DFT results

crystal & symmetry & theory & rms vibrational amplitude of yttrium along a single axis at T = 0 K [angstrom] & rms vibrational amplitude of boron along a single axis at T = 0 K [angstrom] & rms vibrational amplitude of carbon along a single axis at T = 0 K [angstrom] \\
\hline
orthorhombic Y$_{2}$B$_{3}$C$_{2}$ & Cmmm, #65 & r2SCAN & 0.035 & 0.059 & 0.054 \\